[r2SCAN+D3(BJ)] BiIn2SbTe6 [Cm]: lowest optical-branch frequency at the BZ center (negative for an imaginary mode) = 36.04 cm⁻¹